Co₂Ni₃ (I4/mmm) / r2SCAN / CIE 1976 lightness: 84 / a*: 1 / b*: -1 / C* (CIELAB color): 1
Ba₂Cu₂Sn (C2/c) / r2SCAN / CIE 1976 lightness: 76 / a*: 3 / b*: 8 / C* (CIELAB color): 9
Sc₄IrPd₂ (R3̄m) / r2SCAN / CIE 1976 lightness: 74 / a*: -1 / b*: 7 / C* (CIELAB color): 7
Ti₄AuC₂P (P6̄m2) / r2SCAN / CIE 1976 lightness: 72 / a*: 3 / b*: -6 / C* (CIELAB color): 7
Pt2Cu3Au (P4/mmm) / r2SCAN / CIE 1976 lightness: 81 / a*: 4 / b*: 3 / C* (CIELAB color): 5
Sc₂PdGa₂ (P4/mbm) / r2SCAN / CIE 1976 lightness: 77 / a*: -5 / b*: 5 / C* (CIELAB color): 7
Sc4ZrCu (P4/mmm) / r2SCAN / CIE 1976 lightness: 75 / a*: 6 / b*: 5 / C* (CIELAB color): 8
Ca₃LaZn₄ (P4/mmm) / r2SCAN / CIE 1976 lightness: 84 / a*: -8 / b*: 6 / C* (CIELAB color): 10
Y₃Cu₂B₂N₃ (I4/mmm) / r2SCAN / CIE 1976 lightness: 57 / a*: 16 / b*: 3 / C* (CIELAB color): 16
Pt₂In₃ (P3̄m1) / r2SCAN / CIE 1976 lightness: 80 / a*: 1 / b*: 2 / C* (CIELAB color): 2
ordered YMg₀.₂Zn₀.₈ (P4/mmm) / r2SCAN / CIE 1976 lightness: 77 / a*: -2 / b*: 2 / C* (CIELAB color): 2
Mg₃WN₃ (Cmcm) / r2SCAN / CIE 1976 lightness: 65 / a*: 0.00 / b*: -2 / C* (CIELAB color): 2
Ba₄Cu₃Zn (Pmm2) / r2SCAN / CIE 1976 lightness: 81 / a*: -2 / b*: 13 / C* (CIELAB color): 13
Zr₉Mo₄Pd (P6₃/mmc) / r2SCAN / CIE 1976 lightness: 82 / a*: 1 / b*: 2 / C* (CIELAB color): 2
ScPd₁₄Cu (P4/mmm) / r2SCAN / CIE 1976 lightness: 84 / a*: 2 / b*: 6 / C* (CIELAB color): 6
ZrNi₂Si₂ (P4/nmm) / r2SCAN / CIE 1976 lightness: 75 / a*: 0.00 / b*: 2 / C* (CIELAB color): 2
tetragonal NbRu / r2SCAN / CIE 1976 lightness: 80 / a*: -2 / b*: -4 / C* (CIELAB color): 4
CaAuGa (Pnma) / r2SCAN / CIE 1976 lightness: 78 / a*: -2 / b*: -4 / C* (CIELAB color): 5
Ca₂Pd₃PtGa₄ (P4̄m2) / r2SCAN / CIE 1976 lightness: 88 / a*: -2 / b*: 11 / C* (CIELAB color): 12
CaMo₂B₆ (Immm) / r2SCAN / CIE 1976 lightness: 74 / a*: 2 / b*: 5 / C* (CIELAB color): 5
AgAsSe (Pnma) / r²SCAN+rVV10 / CIE 1976 lightness: 66 / a*: -2 / b*: -2 / C* (CIELAB color): 3
Sc₂InSi (Amm2) / r2SCAN / CIE 1976 lightness: 74 / a*: -3 / b*: 5 / C* (CIELAB color): 5
Ta₂AuAl₃ (P6₃/mmc) / r2SCAN / CIE 1976 lightness: 78 / a*: -1 / b*: 2 / C* (CIELAB color): 2
MnRhS₄ (P2₁/c) / r2SCAN / CIE 1976 lightness: 74 / a*: 3 / b*: 5 / C* (CIELAB color): 6